According to r2SCAN, orthorhombic Ti<sub>2</sub>MoAlN<sub>2</sub> (Imm2, #44) (under 16 GPa pressure) has a lowest optical phonon frequency at Γ (imaginary shown as negative) of 157.8 cm⁻¹.
At the r²SCAN+rVV10 with HSE06 band edges level, Fm-3m CaSe(100) on Pm-3m BaSnO3(100) shows a valence band lineup (film measured from the substrate) of 2.48 eV and a conduction band lineup (film measured from the substrate) of 2.74 eV.
According to HSE06, monoclinic Cs<sub>3</sub>CrCl<sub>7</sub> (P2<sub>1</sub>/c, #14) has a maximum absolute site-projected moment within Cr spheres of 2.04 Bohr magnetons.
At the HSE06 + spin-orbit coupling level, conduction electrons in rhombohedral CsK(ClO<sub>4</sub>)<sub>2</sub> (R-3m, #166) shows a Seebeck coefficient α for a doping density of 1e+18/cm³ at 300 K of -413 μV/K, a Seebeck coefficient α for a doping density of 1e+19/cm³ at 300 K of -222 μV/K and a Seebeck coefficient α for a doping density of 1e+20/cm³ at 300 K of -72 μV/K.
At the PBEsol level, trigonal BaMgAg<sub>2</sub>V<sub>2</sub>O<sub>8</sub> (P-3, #147) shows a calculated VBM–CBM gap of 2.76 eV.
At the r2SCAN level, orthorhombic La<sub>7</sub>PN<sub>5</sub> (Cmcm, #63) shows an ω<sub>p</sub> of 2.18 eV, an rms electron group velocity at E<sub>F</sub> of 3.59 ×10⁵ m/s, a λ × ρ<sub>0</sub> of 39.8 ×10⁻¹⁶ Ω m², a smallest principal plasma frequency of 1.11 eV, a maximum Drude plasma frequency of 2.83 eV and a resistivity–mean free path product along the best axis of 24.7 ×10⁻¹⁶ Ω m².
At the r2SCAN level, cubic MgRuRhSb (F-43m, #216) shows a modulus of elasticity in shear of 84.9 GPa, a modulus of elasticity of 219 GPa, a Poisson's ratio ν of 0.29, a crystal density of 9.45 g/cc, a bulk modulus of elasticity of 176 GPa and an elastic anisotropy index Aᵁ of 0.12.
At the HLE17 level, CaAu2Al (P63/mmc) shows a DOS near E<sub>F</sub> (about ±0.2 eV) of 0.416 states/eV per atom.
According to r2SCAN, Pd2Au3Al2 (C2/m) has a magnitude of e²qQ/h at the Al site of 3.73 MHz and a highest-frequency Al NQR line of 1.03 MHz.
According to MACE-MPA-0 (machine-learned potential), tetragonal PdNi<sub>2</sub>In (P4/mmm, #123) has a lowest optical phonon frequency at Γ (imaginary shown as negative) of 94.71 cm⁻¹.
According to r2SCAN, Y4MgSe5 (I4/m) has an abs. cross section per particle volume (small sphere in water, 400–700 nm) of 41 μm²/μm³ and an abs. cross section per particle volume (small sphere in water, 700–1350 nm) of 9.8 μm²/μm³.
At the HSE06 + spin-orbit coupling level, conduction electrons in cubic YSc<sub>3</sub>O<sub>6</sub> (Ia-3, #206) shows a peak τ-scaled power factor σS²/τ at 300 K of 4.2 ×10¹⁰ W/(m K² s), a peak τ-scaled power factor σS²/τ at 600 K of 12 ×10¹⁰ W/(m K² s) and a peak τ-scaled power factor σS²/τ at 900 K of 19 ×10¹⁰ W/(m K² s).
At the r²SCAN+rVV10 level, wurtz-stannite Ag<sub>2</sub>HgGeS<sub>4</sub> (Pmn2<sub>1</sub>, #31) shows an E<sub>form</sub> of -0.28 eV atom⁻¹.
According to HSE06, tetragonal Na<sub>2</sub>SrU<sub>2</sub>O<sub>7</sub> (I4/mmm, #139) has a maximum absolute site-projected moment within U spheres of 0.85 Bohr magnetons.
According to r²SCAN with HSE06 band edges, a vacancy on the O sublattice (V<sub>O</sub>) in CaIrO3-type MgGeO<sub>3</sub> (at (0, 0.37, 0.56), Wyckoff 8f, defect E<sub>form</sub> minimized over allowed chemical potentials) (remark: further charges may be stable) has a formation energy (charge +2, Fermi level at VBM) of -3.94 eV, a formation energy (charge +1, Fermi level at VBM) of -0.82 eV, a formation energy (charge 0, Fermi level at VBM) of 2.05 eV, a formation energy (charge -1, Fermi level at VBM) of 6.60 eV and a formation energy (charge -2, Fermi level at VBM) of 11.13 eV.
According to r²SCAN+rVV10, ZrSeSBr₂ (P1̄) has an electric field gradient V<sub>zz</sub> at Zr of -1.74 ×10²¹ V/m², an EFG asymmetry (Zr) of 0.29, a magnitude of e²qQ/h at the Zr site of 7.40 MHz, a highest-frequency Zr NQR line of 2.18 MHz, an electric field gradient V<sub>zz</sub> at Se of 51.0 ×10²¹ V/m² and an EFG asymmetry (Se) of 0.01.